Task: estimate the TASK result for Ag2ZnSiS2TeSe [P1, #1].
Answer: hole mass (harmonic mean over directions) 0.948 m_e

Q: What does r2SCAN+rVV10 give for NbAsO3 [P-1]?
A: The density is 4.66 g/cm³, the energy above competing phases is 46 meV/atom and the cohesive energy is 5.90 eV/atom.

Q: What does PBEsol give for ScHf3O2S2 [P3m1, #156]?
A: The lowest optical phonon at the zone centre (negative if imaginary) is 64.32 cm⁻¹.

Task: estimate the HSE06 result for the (11-20) surface of SrAuBi [P63mc] (7.2 Å film).
Answer: surface electron affinity 3.65 eV

Task: estimate the r2SCAN result for a-Ta-Ti-B (34 at.% Ti and 17 at.% B, balance Ta) (remark: a learned potential made the glass).
Answer: density 11.1 g/cm³

Q: What does HSE06@PBE give for a freestanding sheet of Ga2SeS [R3m, #160] (layer count 1) (remark: doubtful)?
A: The surface electron affinity is 3.25 eV.

Task: estimate the MACE-MPA-0 (machine-learned potential) result for Cd6Te5Se [Cm, #8] (+2.25% (010) biaxial strain, out-of-plane dimension fixed).
Answer: lowest optical phonon at the zone centre (negative if imaginary) 28.32 cm⁻¹

Task: estimate the r2SCAN+rVV10 result for BaIrAuSb2 [P4/nmm, #129].
Answer: nearest neighbours (Ir–Sb) 2.61 Å, nearest neighbours (Au–Sb) 2.85 Å and nearest neighbours (Ba–Sb) 3.55 Å